DFT results

When the orthorhombic MoW2 (001) surface in Cmcm (8.9 Å film) is calculated with PBEsol+DMFT, the Sommerfeld coefficient is 5.964 mJ/(mol K²).
When Co2B in I4/mcm is calculated with PBEsol+DMFT, the Sommerfeld coefficient is 32.31 mJ/(mol K²). Experimentally, it has a Sommerfeld coefficient of 13.401 mJ/(mol K²).
When the tetragonal Al3Fe2Ru (110) surface in P4/mmm (4.1 Å film) is calculated with PBEsol+DMFT, the Sommerfeld coefficient is 106.32 mJ/(mol K²).
When orthorhombic AlCo4GeIn2 in Pmmm (+4.5% biaxial strain in the (001) plane) is calculated with PBEsol+DMFT, the Sommerfeld coefficient is 32.768 mJ/(mol K²).
When NbN in Cmcm (on the lattice of MoN) is calculated with PBEsol+DMFT, the Sommerfeld coefficient is 1.674 mJ/(mol K²). As measured, unstrained NbN (phase not stated) has a Sommerfeld coefficient of 2.6 mJ/(mol K²) (low-temperature specific heat).
When trigonal Co4Ni3Pd3 in P3m1 (+1% uniaxial strain along [11-20]) is calculated with PBEsol+DMFT, the Sommerfeld coefficient is 227.6 mJ/(mol K²).
We ran PBEsol+DMFT on a (100) film of CaFe2PSi (about 8 Å thick, with Sr for the outermost Ca) and found that its Sommerfeld coefficient is 45.780 mJ/(mol K²).
We ran PBEsol+DMFT on hexagonal BiFeSbSc3Ti3 in P-62m and found that its Sommerfeld coefficient is 59.958 mJ/(mol K²).